CsAuCdSe₂ (Cmme, orthorhombic)
functional: r2SCAN
volume of the unit cell (Z = 4): 629.0 Å³

Ce₂O₂Cl₅ (Cmmm, orthorhombic)
functional: MACE-MPA-0 (machine-learned potential)
cell volume V: 512.7 Å³
number of formula units Z: 2

CuOF (C2/m, monoclinic)
functional: r2SCAN+D3(BJ)
remark: doubtful
cell volume V: 140.3 Å³
number of formula units Z: 4

Y₂PdRh (P4/mmm, tetragonal)
functional: PET-OMAD-S (machine-learned potential)
conventional cell volume (Z = 1): 80.15 Å³

LaGdO₂Te (I4mm, tetragonal)
functional: r2SCAN
cell volume V (10 atoms): 211.2 Å³
volume per atom: 21.12 Å³

NaK₂OCl (P4/mbm, tetragonal)
functional: LDA
cell volume V (10 atoms): 223.5 Å³
volume per atom: 22.35 Å³

Ta₃NbSe₁₀ (Pmm2, orthorhombic)
functional: PBE
unit-cell volume: 372.4 Å³
number of atoms in the cell: 14

BaSb₂ (Pa-3, cubic)
functional: PBE+D3(BJ)
volume of the unit cell: 532.6 Å³
number of formula units Z: 4